First-principles data

BeNaO4P (Cm) | DFT-HSE06 | conventional cell volume (Z = 2) 161.6 Å³
B16CaCrDy3Mn3 (Pm) | DFT-r2SCAN | conventional cell volume 233.0 Å³ | number of formula units Z 1
L12 Pt3Cu (Pm-3m) | DFT-r2SCAN | conventional cell volume 57.68 Å³ | number of atoms in the cell 4 | volume per atom 14.42 Å³
Ge6Pt6RhY4 (Im-3m) | revTPSS | conventional cell volume 595.3 Å³ | number of formula units Z 2
Se (Cmme) | optB88-vdW | conventional cell volume 246.0 Å³ | number of atoms in the cell 8
CuScSe2 (C2/m) | DFT-r2SCAN | conventional cell volume 332.2 Å³ | number of atoms in the cell 16
BHg2Ir2 (Cmcm) | DFT-r2SCAN | conventional cell volume 912.0 Å³ | number of formula units Z 12
HfVS4 (P21/c) | DFT-PBEsol | conventional cell volume 223.4 Å³ | number of atoms in the cell 12 | volume per atom 18.62 Å³
CsH2KPd (I4mm) | PET-MAD-S 1.6 (machine-learned potential) | conventional cell volume 238.3 Å³ | number of atoms in the cell 10
Cs2AuCuO2 (C2/m) | DFT-PBE | conventional cell volume (12 atoms) 347.9 Å³
ScB5P6 (Amm2) | GFN1-xTB (tight binding) | conventional cell volume 368.7 Å³ | number of formula units Z 2
Ga2La (Fd-3m) | DFT-r2SCAN | conventional cell volume 519.5 Å³ | number of atoms in the cell 24 | volume per atom 21.65 Å³
Hf8Ir2AgAu (I4/mmm) | DFT-PBEsol | conventional cell volume (Z = 2) 459.4 Å³
RhRu2 (P-6m2) | DFT-PBEsol | conventional cell volume 80.28 Å³ | number of formula units Z 2 | volume per atom 13.38 Å³
CoSc4Zn (F-43m) | DFT-r2SCAN | conventional cell volume (96 atoms) 1862 Å³
AlGeKO4 (P63) | DFT-PBE | conventional cell volume (Z = 2) 223.7 Å³